At the PET-OMat-S (machine-learned potential) level, rhombohedral Co3RuGeSi3 (space group R3, #146) shows a cell volume (hexagonal axes, Z = 3) of 285.3 Å³.
At the r2SCAN level, NbAu (space group Cmme) shows a cell volume (Z = 4) of 141.2 Å³ and a volume per atom of 17.65 Å³.
According to PBEsol, HfWO4 (space group Pc) has a cell volume (Z = 2) of 129.9 Å³.
At the PBEsol level, cubic intermetallic Nb6InPb (space group Pm-3, #200) shows a cell volume of 147.3 Å³ and a number of formula units Z of 1.
According to r2SCAN+rVV10, In3AlSe5S (space group Pm) has a cell volume of 257.6 Å³ and a number of formula units Z of 1.
According to optB86b-vdW, tetragonal palladium silver sulfide (Pd5Ag2S) (space group I4mm, #107) has a cell volume of 253.3 Å³ and a number of formula units Z of 2.
According to optB88-vdW, tetragonal intermetallic TaWMoRh (space group P4mm, #99) has a cell volume of 64.29 Å³ and a number of formula units Z of 1.
At the r2SCAN+D3(BJ) level, monoclinic Hf2TaS4Te2 (space group Cm, #8) shows a cell volume of 434.1 Å³, a number of formula units Z of 2 and a volume per atom of 24.12 Å³.